DFT results

Q: What does r2SCAN give for YbPt2 [Fd-3m]?
A: The Yb 5d PDOS at E_F (states/eV/Yb atom) is 0.44, the Yb 4f PDOS at E_F (states/eV/Yb atom) is 1.37 and the Pt 5d PDOS at E_F (states/eV/Pt atom) is 0.65.

Q: What does r2SCAN+rVV10 give for monolayer WSe2 contacted by Mg(0001)?
A: The work of separation without relaxation is 0.335 J/m2, the vertical distance between the monolayer and the surface is 3.15 Å, the work function Φ of the contact is 3.94 eV and the sheet-induced vacuum level shift is 0.202 eV.

Task: estimate the HSE06 result for Cr5FrSe8 [C2/m].
Answer: calculated direct band gap 1.20 eV and bandgap calculated with spin–orbit coupling (SOC) 0.80 eV

Q: What does r2SCAN shifted to the HSE06 gap give for FeHfRbS3 [P-1]?
A: The n(589 nm) at 32° from c is 2.36, the principal refractive index at 589 nm (56° from b) is 2.93 and the principal refractive index at 589 nm (3° from a) is 3.29.

Q: What does r2SCAN give for the indium-antimony pair (In(Ge)–Sb(Ge)) in alpha-germanium?
A: The lowest obtained energy ΔE_min at 4.01 Å defect spacing and charge 0, measured from the closest-pair configuration is 0.20 eV, the lowest obtained energy ΔE_min at 4.71 Å defect spacing and charge 0, measured from the closest-pair configuration is 0.21 eV and the lowest obtained energy ΔE_min at 5.68 Å defect spacing and charge 0, measured from the closest-pair configuration is 0.25 eV.

Q: What does r2SCAN give for a (101)-oriented surface of BCoMn [Pnma]?
A: The E_vac − E_F is 4.21 eV.

Q: What does DD-RSH-CAM give for ordered CaS0.5Te0.5 [P4/mmm]?
A: The calculated band gap E_g is 3.09 eV.

Task: estimate the r2SCAN+rVV10 shifted to the HSE06 gap result for PRbSe3 [P3121].
Answer: calculated energy difference ΔE (absorption onset minus band gap) 0.47 eV, photon energy at which the direct absorption coefficient reaches 10 μm⁻¹ 2.94 eV, direct-transition absorption coefficient α(589 nm) 0.25 per μm and ideal PCE at 0.5 μm absorber thickness (direct transitions only) 14.2 %

Task: estimate the r2SCAN with spin–orbit coupling result for Mg6Bi2PN [Fm-3m] (remark: The undoped crystal's own electrons and holes change the coefficient by 10 μV/K or more up to 10¹⁸ per cm³ at 600 K and up to 10¹⁹ at 900 K, and the second set's often at heavier doping and lower temperature too. Those values hang on the gap, and on giving electrons and holes the same relaxation time. r2SCAN usually makes a gap too narrow. HSE06 gives these bands a gap of 0.61 eV).
Answer: intrinsic Seebeck coefficient at 300 K -199 μV K⁻¹, intrinsic Seebeck coefficient at 600 K -117 μV K⁻¹ and intrinsic Seebeck coefficient at 900 K -131 μV K⁻¹

Task: estimate the r2SCAN result for Ta2Rh3Ir3 [Pmmm].
Answer: number of electrons in occupied 5d states per Ta atom 3.8, barycentre of the filled part of the Ta 5d band referenced to the Fermi energy -3.64 eV, number of electrons in occupied 4d states per Rh atom 8.2, barycentre of the filled part of the Rh 4d band referenced to the Fermi energy -3.22 eV, number of electrons in occupied 5d states per Ir atom 7.9 and barycentre of the filled part of the Ir 5d band referenced to the Fermi energy -3.50 eV

Q: What does r2SCAN+rVV10 give for the GeTe(11-20) (R3m)/NbRuSb(110) (F-43m) interface?
A: The interface separation energy is 2.03 J/m2, the closest atomic contact across the interface is 2.53 Å and the interfacial dipole is 0.47 eV.

Task: estimate the r2SCAN result for Pr8CoGa3 [P63mc].
Answer: shear modulus of elasticity 14.5 GPa, elastic modulus 39.3 GPa, Poisson's coefficient ν 0.35, calculated density 6.78 g/cm^3, hydrostatic bulk modulus 41.8 GPa and universal elastic anisotropy (A_U) 2.4